First-principles data

HfSeHI (R3m)
functional: MACE-MPA-0+D3(BJ) (machine-learned potential)
volume of the unit cell (hexagonal axes): 248.5 Å³
number of atoms in the cell: 12

ScTi2Co (P21/m)
functional: MACE-MPA-0 (machine-learned potential)
volume of the unit cell: 134.3 Å³
number of formula units Z: 2

GaSrGe (P6_3/mmc)
functional: r2SCAN
volume of the unit cell: 298.7 Å³
number of formula units Z: 4
volume per atom: 24.89 Å³

VTi3C2P2 (P3m1)
functional: PET-OMat-S (machine-learned potential)
volume of the unit cell (Z = 1): 97.62 Å³

MnInOSe (P4/nmm)
functional: PBEsol
volume of the unit cell (Z = 2): 159.1 Å³

PtCdTe2Cl2 (P-3m1)
functional: r2SCAN+rVV10
volume of the unit cell: 160.4 Å³
number of atoms in the cell: 6

CrVBO4 (Pnma)
functional: r2SCAN
volume of the unit cell (28 atoms): 252.6 Å³

Zn4NiY (F-43m)
functional: r2SCAN
volume of the unit cell: 376.1 Å³
number of atoms in the cell: 24
volume per atom: 15.67 Å³

RuY6Sb2 (P-62m)
functional: r2SCAN
volume of the unit cell (Z = 1): 246.1 Å³

SnGaZnNi3 (P-6m2)
functional: r2SCAN
volume of the unit cell (6 atoms): 89.40 Å³

Zr6CAs5 (C2/m)
functional: SevenNet-l3i5 (machine-learned potential)
volume of the unit cell (Z = 2): 464.9 Å³

MgBaSbF (P4/nmm)
functional: r2SCAN
volume of the unit cell: 208.6 Å³
number of formula units Z: 2

CSi7 (Pmm2)
functional: LDA
volume of the unit cell (8 atoms): 135.0 Å³

tetragonal InTe
functional: N12
volume of the unit cell (Z = 8): 500.9 Å³

ordered Ga0.5Al0.5P (Pmm2)
functional: r2SCAN+D3(BJ)-ATM
volume of the unit cell: 242.5 Å³
number of atoms in the cell: 12

AuKSeS (I4/m)
functional: HSE06
volume of the unit cell (32 atoms): 867.4 Å³